First-principles data

AgNiY$_3$ (space group C2/m, No. 12) was studied in r2SCAN, where its conventional cell volume equals 495.2 Å³ and its number of formula units Z equals 4. Within PBEsol, BaAgAs (space group P-6m2, No. 187) is found to have a conventional cell volume of 80.49 Å³, a number of formula units Z of 1 and a volume per atom of 26.83 Å³. Within PET-OMat-S+D3(BJ) (machine-learned potential), AgHS (space group Aem2, No. 39) (remark: doubtful: it relaxed to a cell whose proportions differ from the given one's by over 8%) is found to have a conventional cell volume (Z = 4) of 214.7 Å³ and a volume per atom of 17.89 Å³. Ga$_2$MgSeSTe$_2$ (space group P1, No. 1) was studied in r2SCAN+rVV10, where its conventional cell volume equals 193.4 Å³, its number of formula units Z equals 1 and its volume per atom equals 27.63 Å³. simple cubic arsenic was studied in LDA, where its conventional cell volume equals 19.19 Å³ and its number of atoms in the cell equals 1. Al$_3$Pd$_6$Nb$_2$Ta (space group Cmmm, No. 65) was studied in OFR2, where its conventional cell volume (24 atoms) equals 357.1 Å³. Cr$_2$CdRb$_3$Cl$_9$ (space group P-3m1, No. 164) was studied in r2SCAN+U+rVV10, where its conventional cell volume (15 atoms) equals 380.7 Å³. Within PBEsol, ScKSe$_2$ (space group R-3m, No. 166) is found to have a conventional cell volume (hexagonal axes) of 303.1 Å³, a number of formula units Z of 3 and a volume per atom of 25.26 Å³.